## Ba$_{4}$S$_{3}$O (space group P$\bar{4}$3m)
hybrid DFT (HSE06) results
volume of the conventional unit cell: 302.2 Å³
number of formula units Z: 1

## V6PdSi (space group Pm-3)
PET-OMAD-S (machine-learned potential) results
volume of the conventional unit cell: 103.5 Å³
number of atoms in the cell: 8

## HfPdPb (space group F$\bar{4}$3m)
PET-OMAD-S (machine-learned potential) results
volume of the conventional unit cell (12 atoms): 258.0 Å³

## FrAgMgS2 (space group Cmme)
r2SCAN+rVV10 results
volume of the conventional unit cell (20 atoms): 549.2 Å³

## ordered Mg$_{0.5}$Cd$_{1.5}$TaPd$_{9}$ (space group I4mm)
DFT (PBEsol) results
volume of the conventional unit cell (48 atoms): 730.9 Å³

## YCuMg30O32 (space group P4/mmm)
DFT (r2SCAN) results
volume of the conventional unit cell: 610.6 Å³
number of formula units Z: 1
volume per atom: 9.540 Å³

## PbMn$_{4}$Se$_{2}$Te$_{3}$ (space group I$\bar{4}$m2)
DFT (r2SCAN) results
volume of the conventional unit cell (Z = 2): 638.9 Å³

## SrNb$_{4}$O$_{6}$ (space group P4/mmm)
DFT (PBEsol) results
volume of the conventional unit cell: 277.9 Å³
number of formula units Z: 2
volume per atom: 12.63 Å³

## delta′-LiAl3 (space group Pm-3m)
DFT (PBE) results
volume of the conventional unit cell (4 atoms): 65.43 Å³

## CuPt-ordered Ga$_{2}$PAs
revPBE+D3 results
volume of the conventional unit cell (hexagonal axes): 265.5 Å³
number of formula units Z: 3

## Ca3GaO (space group Pm-3m)
r2SCAN+rVV10 results
volume of the conventional unit cell (5 atoms): 108.3 Å³

## Pd2Be5B (space group R3m)
DFT (r2SCAN) results
volume of the conventional unit cell (hexagonal axes): 229.4 Å³
number of atoms in the cell: 24

## Pd$_{6}$Si (space group P4/mmm)
DFT (r2SCAN) results
volume of the conventional unit cell (Z = 1): 105.5 Å³

## Cs$_{2}$PbCd$_{2}$Se$_{4}$ (space group C2/m)
DFT (PBEsol) results
volume of the conventional unit cell: 575.9 Å³
number of formula units Z: 2
volume per atom: 31.99 Å³

## LiPbTiH6 (space group P4/nmm)
DFT (PBE) results
volume of the conventional unit cell: 210.5 Å³
number of atoms in the cell: 18
volume per atom: 11.70 Å³

## Li$_{2}$Ca$_{2}$(CO$_{3}$)$_{3}$ (space group R32)
DFT (r2SCAN) results
volume of the conventional unit cell (hexagonal axes, 48 atoms): 579.8 Å³
volume per atom: 12.08 Å³

## Ga2Cu (space group P-3m1)
WC results
volume of the conventional unit cell (Z = 1): 44.69 Å³
volume per atom: 14.90 Å³

## Nb$_{3}$WO$_{8}$ (space group P2/m)
MACE-MPA-0 (machine-learned potential) results
volume of the conventional unit cell (Z = 1): 148.3 Å³

## KTlZn$_{2}$P$_{2}$ (space group P$\bar{3}$m1)
DFT (PBEsol) results
volume of the conventional unit cell: 139.0 Å³
number of atoms in the cell: 6

## VNbCN (space group P4/nmm)
DFT (PBEsol) results
volume of the conventional unit cell (Z = 2): 78.17 Å³

## LuAg$_{16}$B$_{15}$Se$_{32}$ (space group I$\bar{4}$)
r2SCANh results
volume of the conventional unit cell: 2508 Å³
number of formula units Z: 2

## LiEuCl$_{3}$ (space group Cmcm)
DFT (r2SCAN) results
volume of the conventional unit cell (Z = 4): 443.2 Å³

## RbTlS$_{2}$ (space group I4/mcm)
DFT (r2SCAN) results
volume of the conventional unit cell: 455.7 Å³
number of atoms in the cell: 16

## CoS (space group P6$_{3}$/mmc)
DFT (PBEsol) results
volume of the conventional unit cell: 171.1 Å³
number of atoms in the cell: 12
volume per atom: 14.26 Å³